Simulation summary

| Crystal | Space group | Method | Unit-cell volume (Z = 4) [Å³] |
|---|---|---|---|
| rock-salt ZrC | Fm-3m | GGA-PBE | 103.9 |
| YLa7O12 | C2/c | HSE | 1426 |